Simulation summary

According to r2SCAN+rVV10, TaMoW₃ [No. 107] has a cell volume of 160.7 Å³ and a number of formula units Z of 2.